Simulation summary

| Compound | Space group | Functional | Result |
|---|---|---|---|
| Sc3Se4 | Cmmm | r2SCAN, harmonic | first phonon band gap edge ratio from r2SCAN (upper/lower, 1 when there is no gap) 1; phonon zero-point energy computed with the r2SCAN functional 31.1 meV/atom; r²SCAN-calculated S_vib at 298 K 229.6 J/(mol K) |
| BiMgMnO6 | P-1 | r2SCAN | lattice vibrational entropy at 50 K 11.7 J/(mol K); lattice vibrational entropy at 100 K 39.6 J/(mol K); lattice vibrational entropy at 200 K 106.2 J/(mol K); lattice vibrational entropy at 298 K 166.5 J/(mol K); lattice vibrational entropy at 600 K 301.5 J/(mol K); lattice vibrational entropy at 1000 K 411.3 J/(mol K) |
| CoGe2Ho2 | C2/m, monoclinic | r2SCAN | energy above the convex hull 7 meV/atom; DOS(EF) 0.57 per eV per atom; γ_bare 6.70 mJ/(mol K²); ρ_calc 9.17 g cm⁻³; total magnetic moment μ_tot excluding 4f electrons 0.00 μB per formula unit |
| V3Pd4 | P6/mmm | r2SCAN | energy above the convex hull 123 meV/atom; E_coh 4.50 eV atom⁻¹; DOS(EF) 0.87 per eV per atom; γ_bare 14.28 mJ/(mol K²); ρ_calc 9.75 g cm⁻³ |
| Hf3Mn2Ni | P4/mmm, tetragonal | r2SCAN | energy above the convex hull 112 meV/atom; E_coh 5.18 eV atom⁻¹; DOS(EF) 0.49 per eV per atom; γ_bare 6.90 mJ/(mol K²); ρ_calc 12.49 g cm⁻³; SOC-corrected formation energy -0.161 eV atom⁻¹ |
| Ag6AuGe | Amm2, orthorhombic | r2SCAN | energy above the convex hull 74 meV/atom; E_coh 3.02 eV atom⁻¹; DOS(EF) 0.27 per eV per atom; γ_bare 5.12 mJ/(mol K²); ρ_calc 10.99 g cm⁻³; SOC-corrected formation energy 0.042 eV atom⁻¹ |
| InK4Np3S8 | R-3m, rhombohedral | r2SCAN+rVV10 | energy above the convex hull 30 meV/atom; E_coh 4.57 eV atom⁻¹; DOS(EF) 0.16 per eV per atom; γ_bare 6.2 mJ/(mol K²); ρ_calc 4.88 g cm⁻³; SOC-corrected formation energy -1.678 eV atom⁻¹ |
| Pd2Zn | Pnma | r2SCAN | lattice vibrational entropy at 50 K 11.7 J/(mol K); lattice vibrational entropy at 100 K 38.7 J/(mol K); lattice vibrational entropy at 200 K 81.3 J/(mol K); lattice vibrational entropy at 298 K 109.2 J/(mol K); lattice vibrational entropy at 600 K 160.2 J/(mol K); lattice vibrational entropy at 1000 K 198.3 J/(mol K) |
| AlPd5 | Pnma, orthorhombic | r2SCAN | energy above the convex hull 0.0 meV/atom; E_coh 4.48 eV atom⁻¹; DOS(EF) 0.55 per eV per atom; γ_bare 7.86 mJ/(mol K²); ρ_calc 10.58 g cm⁻³ |
| Ag5Br8 | C2/m, monoclinic | r2SCAN+rVV10 | energy above the convex hull 18 meV/atom; E_coh 2.47 eV atom⁻¹; DOS(EF) 0.56 per eV per atom; γ_bare 17.2 mJ/(mol K²); ρ_calc 5.67 g cm⁻³ |
| CoFeGaV | P4_222, tetragonal | PBEsol+DMFT | linear specific heat coefficient γ 19.408 mJ/(mol K²) |
| Ca2TlN | Cmcm | r2SCAN | energy above the convex hull 0.0 meV/atom; E_coh 3.56 eV atom⁻¹; DOS(EF) 0.30 per eV per atom; γ_bare 2.80 mJ/(mol K²); ρ_calc 5.59 g cm⁻³; SOC-corrected formation energy -0.825 eV atom⁻¹ |
| B2GeIr5Mg2 | P4/mbm, tetragonal | r2SCAN | energy above the convex hull 0.0 meV/atom; E_coh 6.08 eV atom⁻¹; DOS(EF) 0.12 per eV per atom; γ_bare 2.8 mJ/(mol K²); ρ_calc 14.19 g cm⁻³; SOC-corrected formation energy -0.520 eV atom⁻¹ |
| BaGeNi | Pnma, orthorhombic | r2SCAN | lattice vibrational entropy at 50 K 20.1 J/(mol K); lattice vibrational entropy at 100 K 51.0 J/(mol K); lattice vibrational entropy at 200 K 93.9 J/(mol K); lattice vibrational entropy at 298 K 121.8 J/(mol K); lattice vibrational entropy at 600 K 172.8 J/(mol K); lattice vibrational entropy at 1000 K 210.9 J/(mol K) |
| Ag6InZn | P4/mmm, tetragonal | r2SCAN | energy above the convex hull 18 meV/atom; E_coh 2.66 eV atom⁻¹; DOS(EF) 0.27 per eV per atom; γ_bare 5.20 mJ/(mol K²); ρ_calc 9.85 g cm⁻³ |
| B2GeLa3Rh9 | P-3m1, trigonal | r2SCAN | energy above the convex hull 54 meV/atom; E_coh 5.82 eV atom⁻¹; DOS(EF) 0.73 per eV per atom; γ_bare 25.9 mJ/(mol K²); ρ_calc 9.56 g cm⁻³ |